Compound	Space group	Theory	Energy separation to the next conduction band at the CBM [eV]	Minimum energy spacing between the highest and second-highest valence bands near the band edge [eV]	Minimum eigenvalue of the hole effective-mass tensor [m_e]	Highest hole effective mass in any crystal direction [m_e]	Energy separation between the VBM and the opposite-spin valence band edge [eV]	VB1–VB2 splitting at the VBM [eV]
cubic BaSnO3	Pm-3m	r²SCAN	3.98	0.00	1.94	1.94	0.00	0.00